PW91 predicts that Ge7C (Amm2) has a unit cell volume of 332.4 Å³ and a number of formula units Z of 2.